AlRuO4 in P21/c, at a temperature of 600 K by r²SCAN -> cubic anharmonic force as a percentage of the harmonic force at classical thermal displacements 18, percentage contribution of four-phonon processes to the scattering of heat-carrying phonons 6, off-diagonal contribution to lattice thermal conductivity in percent 5
Sr2Mg(BO3)2 in C2/m, at a temperature of 300 K by r²SCAN -> cubic anharmonic force as a percentage of the harmonic force at classical thermal displacements 13, percentage contribution of four-phonon processes to the scattering of heat-carrying phonons 8, off-diagonal contribution to lattice thermal conductivity in percent 7
Na3Ca2BiO6 in Fddd, at a temperature of 600 K by r²SCAN -> cubic anharmonic force as a percentage of the harmonic force at classical thermal displacements 25, percentage contribution of four-phonon processes to the scattering of heat-carrying phonons 16, off-diagonal contribution to lattice thermal conductivity in percent 25
LiBeSb in P63mc, at 600 K by r²SCAN -> cubic anharmonic force as a percentage of the harmonic force at classical thermal displacements 28, percentage contribution of four-phonon processes to the scattering of heat-carrying phonons 26, off-diagonal contribution to lattice thermal conductivity in percent 4
DyTaO4 in P2/c, at a temperature of 600 K by r²SCAN -> cubic anharmonic force as a percentage of the harmonic force at classical thermal displacements 20, percentage contribution of four-phonon processes to the scattering of heat-carrying phonons 9, off-diagonal contribution to lattice thermal conductivity in percent 14
CaCoOS in P63mc, at a temperature of 300 K by r²SCAN -> cubic anharmonic force as a percentage of the harmonic force at classical thermal displacements 20, percentage contribution of four-phonon processes to the scattering of heat-carrying phonons 8, off-diagonal contribution to lattice thermal conductivity in percent 1
perovskite LaZrO2N, at a temperature of 300 K by r²SCAN -> cubic anharmonic force as a percentage of the harmonic force at classical thermal displacements 13, percentage contribution of four-phonon processes to the scattering of heat-carrying phonons 11, off-diagonal contribution to lattice thermal conductivity in percent 17
Mg3MnN4 in Pmn21, at a temperature of 600 K by r²SCAN -> cubic anharmonic force as a percentage of the harmonic force at classical thermal displacements 23, percentage contribution of four-phonon processes to the scattering of heat-carrying phonons 8, off-diagonal contribution to lattice thermal conductivity in percent 7
NaBa4B3N6 in Im-3m, at a temperature of 300 K by r²SCAN -> cubic anharmonic force as a percentage of the harmonic force at classical thermal displacements 18, percentage contribution of four-phonon processes to the scattering of heat-carrying phonons 15
A15 Cr3Ge, at a temperature of 600 K by r²SCAN -> cubic anharmonic force as a percentage of the harmonic force at classical thermal displacements 20, percentage contribution of four-phonon processes to the scattering of heat-carrying phonons 20, off-diagonal contribution to lattice thermal conductivity in percent 5
double perovskite La2ZnTiO6, at a temperature of 300 K by r²SCAN -> cubic anharmonic force as a percentage of the harmonic force at classical thermal displacements 15, percentage contribution of four-phonon processes to the scattering of heat-carrying phonons 6, off-diagonal contribution to lattice thermal conductivity in percent 16
MgMn2V2O8 in Amm2, at a temperature of 300 K by r²SCAN+U -> cubic anharmonic force as a percentage of the harmonic force at classical thermal displacements 15, percentage contribution of four-phonon processes to the scattering of heat-carrying phonons 10, off-diagonal contribution to lattice thermal conductivity in percent 13